compound	symmetry	functional	minimum optical phonon frequency ω_min at the Γ point (imaginary modes negative) [1/cm]
FeCsF6	R-3, No. 148	PBEsol	19.84
Ga2CuNiCo	P3m1, No. 156	HSE06	117.3